DFT results

Y₂Pd₂In [P4/mbm] | r2SCAN | superconducting temperature at other mu star (0.10) 0.40 K | superconducting temperature at other mu star (0.16) 0.00 K